Simulation summary

Crystal  Symmetry  Theory  Magnetic moment [μB/atom]
Hg$_{4}$TeS$_{3}$  Pmn2$_{1}$  HSE06+D3  0.00